Calculated properties

Within RPA@r²SCAN, Al₂BeP₄Si (I4̄2m) is found to have a formation energy per atom of -0.62 eV per atom.
NaBeAs (P4/nmm) was studied in PET-OMat-S (machine-learned potential), where its min. optical phonon freq. at Γ (imag. as negative) equals 100.6 cm-1.
Within r²SCAN+rVV10, CaCdBr4 (C2/m) is found to have a mean atomic volume of 30.4 Å³ per atom.
Within DFT (r2SCAN), Al₄Ba₇Ge₉ (Fmm2) is found to have an average Ba Bader charge of 1.22 e, an average Al Bader charge of 1.24 e and an average Ge Bader charge of -1.50 e.
Within r²SCAN+U, Cl₃CoK (P6₃/mmc) is found to have a separation of the two highest valence bands in the VBM spin channel of 0.00 eV.
Within HSE06 with spin–orbit coupling, AuBaLaTe₃ (Cmcm) is found to have an undoped Seebeck coefficient α at 600 K (scattering rate ∝ DOS) of 542 μV/K and an undoped Seebeck coefficient α at 900 K (scattering rate ∝ DOS) of 259 μV/K.
Within DFT (r2SCAN), a (403̄)-oriented surface of AgLa₂OP₂ (C2/m) (top layer P, then O) is found to have a scalar surface stress ½ Tr f (positive if tensile) of 1.1 N/m.
BiAl2Te4 (P4/nnc) was studied in DFT (r2SCAN), where its mean atomic volume equals 34.8 Å³ per atom.
Within r²SCAN with spin–orbit coupling, CFe₂Mo₄ (Fd3̄m) is found to have a Fe orbital magnetic moment (spin quantization axis along a) of 0.064 Bohr magnetons.
NiRhSb₆ (C2/m) was studied in r²SCAN+rVV10, where its DOS at EF equals 0.36 per eV per atom.
Within DFT (r2SCAN), Al₄NiY (Cmcm) is found to have a Tc (μ* = 0.10) of 0.25 K and a Tc (μ* = 0.16) of 0.00 K.
Within r²SCAN+U, Ba2MnTiO6 (R-3m) is found to have a calculated min. direct gap of 1.97 eV.
C₂GeSc₄ (Cmcm) was studied in DFT (r2SCAN), where its DOS at EF equals 0.24 per eV per atom.
Experiment gives CsBO2 (cubic) a density of 3.7 g/cm³ (approximate). caesium metaborate (R3̄c) was studied in DFT (r2SCAN), where its modulus of rigidity (G) equals 8.2 GPa, its Young modulus equals 22.3 GPa, its Poisson ratio equals 0.36, its crystal density equals 3.86 g/cm³, its K equals 23.6 GPa and its AU equals 0.73.
Within r²SCAN+rVV10, CsKO₃Sn₂ (R3̄m) is found to have a K0 of 35 GPa.
Ge_Sn in L21 Ru₂SnTi (growth conditions giving the lowest defect formation energy) was studied in r²SCAN with HSE06 band edges, where its ΔEf(q = 0) with the Fermi energy at the VBM equals 0.18 eV.
B₂Co₃Mo (P6/mmm) (in the unit cell of NbCo₃B₂) was studied in HSE12s (remark: doubtful), where its net spin moment equals 0.99 μ_B/atom.
Within DFT (r2SCAN), CaRh6Si3As (P-6m2) is found to have an interband ε2 at 3 eV of 14 and an interband ε2 at 5 eV of 7.9.
Within DFT (r2SCAN), CrO₁₂TeW₂ (P1) is found to have an E_hull of 55 meV atom⁻¹, an E_coh per atom of 5.24 eV per atom, a crystal density of 6.34 g/cm³ and a formation enthalpy with spin-orbit coupling of -1.742 eV per atom.
Within PET-OMat-S (machine-learned potential), CLa₂NiZn (P4/mmm) is found to have a min. optical phonon freq. at Γ (imag. as negative) of 58.15 cm-1.
Within r²SCAN+rVV10, Cd₂HgMgS₄ (Pmn2₁) is found to have a K0 of 62 GPa.
Ge₂STe (P2₁/m) was studied in r²SCAN, on the structure from r²SCAN+rVV10, of the electrons alone, at long wavelengths, where its n_r2SCAN equals 3.874 and its r2SCAN birefringence equals 0.465.
As_Si-Hf_Si in α-quartz silicon(IV) oxide was studied in hybrid DFT (HSE06) (remark: As_Si–Hf_Si(-1) has rearranged away from the named sites; the host may rearrange around As_Si–Hf_Si(-1)), where its metastable ε(0/-) − Ev equals 3.50 eV and its metastable Ec − ε(0/-) equals 4.28 eV.
AlMo (Cmcm) was studied in DFT (r2SCAN), where its min. optical phonon freq. at Γ (imag. as negative) equals 40.25 cm-1.